Calculated properties

According to r²SCAN+rVV10, Ga3SiCN3 [#31] has a cell volume V of 176.0 Å³, a number of formula units Z of 2 and a volume per atom of 11.00 Å³. At the r²SCAN+D3(BJ) level, Zr3S4Te2 [#156] shows a unit-cell volume of 227.8 Å³ and a number of formula units Z of 1. According to r²SCAN+rVV10, Cs2NaLuAs2 [Ibam] has a volume of the conventional unit cell (Z = 4) of 816.5 Å³. According to SevenNet-l3i5 (machine-learned potential), Cr3Co3Ir2 [#187] has a conventional cell volume (Z = 1) of 96.82 Å³. At the HSE06+D3 level, ZnGeAsP [#24] shows a unit-cell volume (Z = 4) of 329.1 Å³. At the DFT (PBE) level, ZrTiSe4 [#115] shows a cell volume of 140.4 Å³ and a number of formula units Z of 1. According to DFT (PBE), BaSnHfTiO6 [F-43m] has a unit cell volume of 542.4 Å³ and a number of atoms in the cell of 40. According to r²SCAN+rVV10, CaVSe3 [#62] has a volume of the conventional unit cell (Z = 4) of 433.7 Å³.